Computed values

Formula  Symmetry  Case  Theory  Remark  Result
C2H5CdN3O5S  P-1  -  r2SCAN+rVV10 and r2SCAN  -  strongest infrared line 2935 cm-1; strongest infrared line's intensity 2958 km/mol; total infrared intensity 10615 km/mol; highest polar longitudinal frequency 3505 cm-1
cubic Ra2MgPuO6  Fm-3m, No. 225  -  r2SCAN  -  net magnetic moment 0.00 μB/atom
Te62Sb29Ge9 glass  -  -  r2SCAN+rVV10  a learned potential made the glass  density 5.716 g/cm³; Young's modulus 19.869 GPa; mean coordination 2.667; mean bond length 2.839 Å; formation energy 0.023 eV/atom
monoclinic La3Al4Sn2  C2/m, No. 12  -  r2SCAN  -  interband ε2 (0.5 eV) 14; interband ε2 (0.75 eV) 19; interband ε2 (1 eV) 27; interband ε2 (1.25 eV) 31; interband ε2 (1.5 eV) 30; interband ε2 (2 eV) 16
Pb3ZrTi2O9  Cm  -  r2SCAN  -  energy above hull 20 meV/atom; cohesive energy 5.86 eV/atom; density 7.83 g/cm³; formation energy with spin-orbit coupling -2.526 eV/atom
orthorhombic CoInGaO4  Imma, No. 74  T = 600 K  r2SCAN+U  -  lattice thermal conductivity (a) 9.8 W/(m K); lattice thermal conductivity (b) 10 W/(m K); lattice thermal conductivity (c) 9.6 W/(m K)
monoclinic Pb4Hf3TiO12  Pc, No. 7  -  r2SCAN with the gap of HSE06, with independent particles  -  highest principal refractive index at 532 nm 2.39
orthorhombic Si3As2S3  Imm2, No. 44  -  r2SCAN+rVV10  -  shear modulus 30 GPa; Young's modulus 73 GPa
monoclinic Cd4Sn2S3Se3  Cm, No. 8  -  TM  -  calculated band gap 0.00 eV
tetragonal MgCd2ZnSe4  P-42m, No. 111  -  revM11  -  calculated smallest direct gap 6.377 eV
half-Heusler YNiBi  -  -  r2SCAN+rVV10  -  net magnetic moment 0.00 μB/atom
scheelite-type CaZnF4  -  vacancy on the Ca sublattice  r2SCAN with HSE06 band edges  -  transition level above valence band (0/-2) 1.14 eV; transition level below conduction band (0/-2) 6.61 eV
NiB(010)/As2O5(100)  -  -  r2SCAN+rVV10  -  shortest distance across 1.86 Å; interface dipole -1.24 eV
monoclinic RhRuS4  P21/c, No. 14  neutral vacancy on the Ru sublattice, Ru-rich  r2SCAN  -  formation energy 1.22 eV
cubic La3CoSn  Pm-3m, No. 221  -  r2SCAN  -  elastic constant (C11) 73.0 GPa; elastic constant (C12) 42.2 GPa; elastic constant (C44) 34.7 GPa
cubic Al4SbAs3  P-43m, No. 215  O dopant on a Sb site  r2SCAN+rVV10 with HSE06 band edges  -  transition level above valence band (+1/0) 1.15 eV; transition level below conduction band (+1/0) 0.21 eV; transition level above valence band (0/-1) 1.20 eV; transition level below conduction band (0/-1) 0.16 eV
Aurivillius-phase Bi2W2O9  Pbcn, No. 60  (310) facet, O (out of 3 O) termination above O, W, Bi, O, 2 O, 2 O (out of 3 O) and O, from the bulk band edges  r2SCAN  -  surface electron affinity 4.85 eV
stannite-type copper cadmium tin selenide  -  vacancy on the Se sublattice, in the growth regime where the defect forms most readily  r2SCAN with HSE06 band edges  further charges may be stable  formation energy with Fermi level at valence band top (charge 0) 1.23 eV
rhombohedral thallium bismuth disulfide  R-3m, No. 166  interstitial Tl, in the growth regime where the defect forms most readily  r2SCAN+rVV10 with HSE06 band edges  -  formation energy with Fermi level at valence band top (charge +1) 0.97 eV; formation energy with Fermi level at valence band top (charge 0) 1.81 eV
hexagonal Ti3CoAl3Si2  P-62m, No. 189  -  r2SCAN with spin–orbit coupling  -  orbital moments (spins along c, Ti) -0.003 μB; orbital moments (spins along a, Ti) -0.003 μB; orbital moments (spins along a, Co) 0.029 μB
orthorhombic HfAgB  Cmcm, No. 63  -  r2SCAN  -  shear modulus 108 GPa; Young's modulus 267 GPa; Poisson ratio 0.24; density 11.7 g/cm³; hydrostatic bulk modulus 167 GPa; universal anisotropy index 0.59
monoclinic Pd5Al2  C2/c, No. 15  -  r2SCAN  -  density of states within about 0.4 eV of the Fermi level 0.341 states/eV per atom
monoclinic RbTlGeSe2S  C2/m, No. 12  -  r2SCAN+rVV10  -  band centre from the valence band top (filled shells, Ge 4s) -9.62 eV; electrons per atom (filled shells, Ge 4p) 2.2; electrons per atom (filled shells, Se 4p) 4.6; band centre from the valence band top (filled shells, Se 4p) -1.62 eV; electrons per atom (filled shells, S 3p) 4.6; band centre from the valence band top (filled shells, S 3p) -2.76 eV
Sr(10-10)/Ir4Si5(10-1)  -  -  r2SCAN+rVV10  -  work of separation 2.28 J/m²; shortest distance across 2.87 Å; contact potential -2.04 eV